Q: What does r2SCAN+rVV10 give for Li2CeThTe4 (P2/m)?
A: The states at the Fermi level per eV per atom of its element (Ce 5d) is 0.71, the states at the Fermi level per eV per atom of its element (Ce 4f) is 1.49, the states at the Fermi level per eV per atom of its element (Th 6d) is 1.41, the states at the Fermi level per eV per atom of its element (Th 5f) is 0.27, the states at the Fermi level per eV per atom of its element (Te 5s) is 0.003 and the states at the Fermi level per eV per atom of its element (Te 5p) is 0.077.

Task: estimate the r²SCAN result for Th5Fe19P12 (#12).
Answer: states at the Fermi level per eV per atom of its element (Th 6d) 0.22, states at the Fermi level per eV per atom of its element (Th 5f) 0.18, states at the Fermi level per eV per atom of its element (Fe 3d) 0.56 and states at the Fermi level per eV per atom of its element (P 3p) 0.098

Task: estimate the r²SCAN result for CuAu5Bi4 (I4).
Answer: states at the Fermi level per eV per atom of its element (Cu 3d) 0.13, states at the Fermi level per eV per atom of its element (Au 5d) 0.11, states at the Fermi level per eV per atom of its element (Bi 6s) 0.022 and states at the Fermi level per eV per atom of its element (Bi 6p) 0.67

Task: estimate the r²SCAN result for SrMgZnIn2 (#119).
Answer: states at the Fermi level per eV per atom of its element (Sr 4d) 0.45, states at the Fermi level per eV per atom of its element (Zn 3d) 0.010, states at the Fermi level per eV per atom of its element (In 5s) 0.039 and states at the Fermi level per eV per atom of its element (In 5p) 0.70

Task: estimate the r²SCAN result for YBC (#12).
Answer: states at the Fermi level per eV per atom of its element (Y 4d) 0.30, states at the Fermi level per eV per atom of its element (B 2p) 0.15 and states at the Fermi level per eV per atom of its element (C 2p) 0.14

Task: estimate the r2SCAN+rVV10 result for La5CuBi3 (#193).
Answer: states at the Fermi level per eV per atom of its element (La 5d) 1.14, states at the Fermi level per eV per atom of its element (La 4f) 0.098, states at the Fermi level per eV per atom of its element (Cu 3d) 0.065, states at the Fermi level per eV per atom of its element (Bi 6s) 0.010 and states at the Fermi level per eV per atom of its element (Bi 6p) 0.093

Task: estimate the r2SCAN+rVV10 result for Pt2TeS6 (#162).
Answer: states at the Fermi level per eV per atom of its element (Pt 5d) 0.087, states at the Fermi level per eV per atom of its element (Te 5s) 0.031, states at the Fermi level per eV per atom of its element (Te 5p) 0.017 and states at the Fermi level per eV per atom of its element (S 3p) 0.068

Q: What does r²SCAN give for Sr2CuZn3 (#69)?
A: The states at the Fermi level per eV per atom of its element (Sr 4d) is 0.86, the states at the Fermi level per eV per atom of its element (Cu 3d) is 0.069 and the states at the Fermi level per eV per atom of its element (Zn 3d) is 0.006.

Q: What does r²SCAN give for Sr3CaMg3 (#65)?
A: The states at the Fermi level per eV per atom of its element (Sr 4d) is 0.96 and the states at the Fermi level per eV per atom of its element (Ca 3d) is 0.71.

Q: What does r²SCAN give for PtIn7GeO8 (#216)?
A: The states at the Fermi level per eV per atom of its element (Pt 5d) is 0.056, the states at the Fermi level per eV per atom of its element (In 5s) is 0.19, the states at the Fermi level per eV per atom of its element (In 5p) is 0.096, the states at the Fermi level per eV per atom of its element (Ge 4s) is 0.007, the states at the Fermi level per eV per atom of its element (Ge 4p) is 0.002 and the states at the Fermi level per eV per atom of its element (O 2p) is 0.11.

Task: estimate the r²SCAN result for Mg3Ru2ZnSn3 (#189).
Answer: states at the Fermi level per eV per atom of its element (Ru 4d) 0.64, states at the Fermi level per eV per atom of its element (Zn 3d) 0.006, states at the Fermi level per eV per atom of its element (Sn 5s) 0.045 and states at the Fermi level per eV per atom of its element (Sn 5p) 0.20

Q: What does r²SCAN give for LaCo2Zn5 (#71)?
A: The states at the Fermi level per eV per atom of its element (La 5d) is 0.60, the states at the Fermi level per eV per atom of its element (La 4f) is 0.10, the states at the Fermi level per eV per atom of its element (Co 3d) is 0.69 and the states at the Fermi level per eV per atom of its element (Zn 3d) is 0.009.

Q: What does r²SCAN give for Mg3Ag4Sn2 (#12)?
A: The states at the Fermi level per eV per atom of its element (Ag 4d) is 0.038, the states at the Fermi level per eV per atom of its element (Sn 5s) is 0.048 and the states at the Fermi level per eV per atom of its element (Sn 5p) is 0.42.

Q: What does r²SCAN give for SrPdSn (#62)?
A: The states at the Fermi level per eV per atom of its element (Sr 4d) is 0.29, the states at the Fermi level per eV per atom of its element (Pd 4d) is 0.17, the states at the Fermi level per eV per atom of its element (Sn 5s) is 0.034 and the states at the Fermi level per eV per atom of its element (Sn 5p) is 0.54.

Task: estimate the r²SCAN result for Ni7GaGe2 (I4/mmm).
Answer: states at the Fermi level per eV per atom of its element (Ni 3d) 0.41, states at the Fermi level per eV per atom of its element (Ga 4s) 0.031, states at the Fermi level per eV per atom of its element (Ga 4p) 0.19, states at the Fermi level per eV per atom of its element (Ge 4s) 0.040 and states at the Fermi level per eV per atom of its element (Ge 4p) 0.26

Q: What does r²SCAN give for MgPd3B (#9)?
A: The states at the Fermi level per eV per atom of its element (Pd 4d) is 0.13 and the states at the Fermi level per eV per atom of its element (B 2p) is 0.24.

Q: What does r²SCAN give for Ru2AlGe (#123)?
A: The states at the Fermi level per eV per atom of its element (Ru 4d) is 0.67, the states at the Fermi level per eV per atom of its element (Al 3p) is 0.097, the states at the Fermi level per eV per atom of its element (Ge 4s) is 0.021 and the states at the Fermi level per eV per atom of its element (Ge 4p) is 0.092.

Q: What does r²SCAN give for Eu2Si (#62)?
A: The states at the Fermi level per eV per atom of its element (Eu 5d) is 0.10, the states at the Fermi level per eV per atom of its element (Eu 4f) is 0.23 and the states at the Fermi level per eV per atom of its element (Si 3p) is 0.10.

Task: estimate the r²SCAN result for SrCuGa2Al (#119).
Answer: states at the Fermi level per eV per atom of its element (Sr 4d) 0.33, states at the Fermi level per eV per atom of its element (Cu 3d) 0.11, states at the Fermi level per eV per atom of its element (Ga 4s) 0.027, states at the Fermi level per eV per atom of its element (Ga 4p) 0.40 and states at the Fermi level per eV per atom of its element (Al 3p) 0.19

Q: What does r²SCAN give for La8Ag2In (#12)?
A: The states at the Fermi level per eV per atom of its element (La 5d) is 1.11, the states at the Fermi level per eV per atom of its element (La 4f) is 0.12, the states at the Fermi level per eV per atom of its element (Ag 4d) is 0.077, the states at the Fermi level per eV per atom of its element (In 5s) is 0.050 and the states at the Fermi level per eV per atom of its element (In 5p) is 0.52.

Q: What does r²SCAN give for Ba2MgRh4Sn3 (P-4m2)?
A: The states at the Fermi level per eV per atom of its element (Ba 5d) is 0.44, the states at the Fermi level per eV per atom of its element (Rh 4d) is 0.42, the states at the Fermi level per eV per atom of its element (Sn 5s) is 0.053 and the states at the Fermi level per eV per atom of its element (Sn 5p) is 0.43.

Task: estimate the r²SCAN result for Th4AmO10 (#139).
Answer: states at the Fermi level per eV per atom of its element (Th 6d) 0.002, states at the Fermi level per eV per atom of its element (Th 5f) 0.004, states at the Fermi level per eV per atom of its element (Am 6d) 0.018, states at the Fermi level per eV per atom of its element (Am 5f) 1.23 and states at the Fermi level per eV per atom of its element (O 2p) 0.032

Task: estimate the r²SCAN result for Nb2VPd (#123).
Answer: states at the Fermi level per eV per atom of its element (Nb 4d) 1.08, states at the Fermi level per eV per atom of its element (V 3d) 1.09 and states at the Fermi level per eV per atom of its element (Pd 4d) 0.38

Q: What does r²SCAN give for BaLaAl (#63)?
A: The states at the Fermi level per eV per atom of its element (Ba 5d) is 0.90, the states at the Fermi level per eV per atom of its element (La 5d) is 0.82, the states at the Fermi level per eV per atom of its element (La 4f) is 0.067 and the states at the Fermi level per eV per atom of its element (Al 3p) is 0.37.

Q: What does r²SCAN give for Co5In (#65)?
A: The states at the Fermi level per eV per atom of its element (Co 3d) is 0.89, the states at the Fermi level per eV per atom of its element (In 5s) is 0.044 and the states at the Fermi level per eV per atom of its element (In 5p) is 0.24.

Task: estimate the r²SCAN result for CuAu6 (#166).
Answer: states at the Fermi level per eV per atom of its element (Cu 3d) 0.099 and states at the Fermi level per eV per atom of its element (Au 5d) 0.081

Q: What does r²SCAN give for LaIrZn2 (#63)?
A: The states at the Fermi level per eV per atom of its element (La 5d) is 0.71, the states at the Fermi level per eV per atom of its element (La 4f) is 0.13, the states at the Fermi level per eV per atom of its element (Ir 5d) is 0.46 and the states at the Fermi level per eV per atom of its element (Zn 3d) is 0.011.

Task: estimate the r²SCAN result for TiIrP (#62).
Answer: states at the Fermi level per eV per atom of its element (Ti 3d) 0.34, states at the Fermi level per eV per atom of its element (Ir 5d) 0.18 and states at the Fermi level per eV per atom of its element (P 3p) 0.041

Q: What does r²SCAN give for MoPt3Si4 (Pnma)?
A: The states at the Fermi level per eV per atom of its element (Mo 4d) is 0.45, the states at the Fermi level per eV per atom of its element (Pt 5d) is 0.14 and the states at the Fermi level per eV per atom of its element (Si 3p) is 0.12.

Q: What does r²SCAN give for Sc3ZrAu4 (R-3m)?
A: The states at the Fermi level per eV per atom of its element (Sc 3d) is 1.05, the states at the Fermi level per eV per atom of its element (Zr 4d) is 1.88 and the states at the Fermi level per eV per atom of its element (Au 5d) is 0.12.

Task: estimate the r²SCAN result for Zr3NiRhAuZn3 (#174).
Answer: states at the Fermi level per eV per atom of its element (Zr 4d) 0.84, states at the Fermi level per eV per atom of its element (Ni 3d) 0.39, states at the Fermi level per eV per atom of its element (Rh 4d) 0.21, states at the Fermi level per eV per atom of its element (Au 5d) 0.061 and states at the Fermi level per eV per atom of its element (Zn 3d) 0.008

Task: estimate the r²SCAN result for Hf4Ru3Rh (I4/mmm).
Answer: states at the Fermi level per eV per atom of its element (Hf 5d) 0.39, states at the Fermi level per eV per atom of its element (Ru 4d) 0.37 and states at the Fermi level per eV per atom of its element (Rh 4d) 0.79